* L12 In₃Sc: DFT-r2SCAN absolute Raman scattering efficiency of the strongest line 0 ×10⁻⁹ per cm per sr, total Raman scattering efficiency 0 ×10⁻⁹ per cm per sr